Simulation summary

## Li3LaAs2 [P-3m1], (10-10) surface, 7.5 Å film
GGA-PBEsol results
surface ionisation energy: 3.69 eV

## Al$_2$Zn$_3$Te$_6$(20$\bar{1}$) surface [No. 5]
r2SCAN+rVV10 results
surface ionisation energy: 5.38 eV

## RbLi6B2O6F [Pnma], (010)-oriented surface, top layer Li, then O, from the bulk band edges
r²SCAN results
surface ionisation energy: 5.21 eV

## GaAgTeS(110) surface [No. 24], top layer AgGaTe$_2$, then S, from the bulk band edges
HSE results
surface ionisation energy: 5.83 eV

## ordered Hg$_{0.25}$Zn$_{0.75}$Te(010) surface [No. 31], top layer HgZnTe, then Te, from the bulk band edges
r2SCAN+rVV10 results
surface ionisation energy: 5.25 eV

## HfSe$_2$S(100) surface [No. 11], top layer Se, then Hf, from the bulk band edges
r2SCAN+rVV10 results
surface ionisation energy: 5.42 eV

## MnTiVSe2S2 [Cm], (001) surface, ending in Se over TiS, from the bulk band edges
r²SCAN results
surface ionisation energy: 5.02 eV

## CsPb(CO3)F [P-6m2], (10-11) surface, ending in F over Pb, from the bulk band edges
r²SCAN results
surface ionisation energy: 6.44 eV

## In2Al2NP3 [P3m1], (11-20) surface, 3.8 Å film
HSE results
surface ionisation energy: 6.19 eV

## GeSb$_2$Te$_4$, two-dimensional crystal, -1% uniaxial strain along the shortest lattice vector
DFT-LDA results
remark: doubtful
ionisation energy: 5.18 eV

## SnNiTeO$_6$(0001) surface [No. 163], top layer 3 O, then NiTe, from the bulk band edges
r2SCAN+U results
surface ionisation energy: 9.28 eV

## Cu2CdGeSSe3 [Cm], (010) surface, 16.0 Å film
PBEsol+D3(BJ) results
surface ionisation energy: 5.26 eV

## CrSO$_4$F(10$\bar{1}$) surface [No. 15], top layer O, then CrSO$_2$F, from the bulk band edges
r2SCAN+U results
surface ionisation energy: 8.20 eV

## BiBaO$_2$Cl(010) surface [No. 63], top layer Cl, then Ba, from the bulk band edges
r²SCAN results
surface ionisation energy: 6.07 eV

## Ca$_3$SiO(121) surface [No. 74], top layer 2 Ca, then Ca, from the bulk band edges
r²SCAN results
remark: The ionisation energy lies outside the usual range, so it may be wrong
surface ionisation energy: 1.63 eV

## ordered CaZr$_{0.5}$Ti$_{0.5}$N$_2$(10$\bar{1}$) surface [No. 10], top layer N, then CaTi, from the bulk band edges
HSE results
surface ionisation energy: 3.92 eV

## V$_2$In$_2$O$_7$(010) surface [No. 12]
r²SCAN results
surface ionisation energy: 5.13 eV

## Pt$_3$Ta$_2$S$_8$(110) surface [No. 55], top layer Pt, then S, S and Ta, from the bulk band edges
HSE results
surface ionisation energy: 5.86 eV

## Mg$_2$BaO$_3$(001) surface [No. 71], top layer Mg, then O, from the bulk band edges
HSE results
surface ionisation energy: 5.04 eV

## ZnFeF4 [Cmmm], (110) surface, ending in F over Fe, from the bulk band edges
HSE results
surface ionisation energy: 6.24 eV

## BaTeS3 [Pnma], (100) surface, ending in Te over 3 S, from the bulk band edges
HSE results
surface ionisation energy: 5.28 eV

## CdI2-type SiS$_2$(0001) surface
r2SCAN+rVV10 results
surface ionisation energy: 6.76 eV

## CaSi$_2$B$_2$O$_8$(101) surface [No. 62], top layer 2 O, then Ca, from the bulk band edges
HSE results
surface ionisation energy: 8.49 eV

## La$_2$OSe$_2$(101) surface [No. 62], top layer Se (out of LaSe), then La (out of LaSe) and Se, from the bulk band edges
HSE results
surface ionisation energy: 6.20 eV

## Mn$_2$PbBr$_6$ [No. 12], two-dimensional crystal, 1 ML
r2SCAN+D3(BJ) results
surface ionisation energy: 6.66 eV

## Ca$_5$P$_3$H(10$\bar{1}$0) surface [No. 193], top layer P, then Ca, from the bulk band edges
r²SCAN results
surface ionisation energy: 4.10 eV

## In$_2$CuAsSe$_2$(100) surface [No. 119], film thickness 4.2 Å
GAM results
surface ionisation energy: 4.68 eV

## CuSO$_4$, N$_{O}$ defect (1-fold site) in a sheet, sublattice concentration 1/16
r²SCAN results
remark: not the ground state; doubtful
ionisation energy: 7.85 eV

## zinc blende AlAs(110) surface [No. 216]
r²SCAN results
surface ionisation energy: 5.61 eV
measured: AlAs (F-43m): surface ionisation energy = 6 eV